[HISS] Lu2NBi in P4/nmm, at 4 GPa: volume = 21.0 Å³/atom
[DFT-PBEsol] Ta5MoN6 in Imm2: volume = 11.1 Å³/atom
[DFT-r2SCAN] GaPSeS3 in P1: volume = 23.9 Å³/atom
[DFT-r2SCAN] Rb2Hg3C22 in P2/m: volume = 14.2 Å³/atom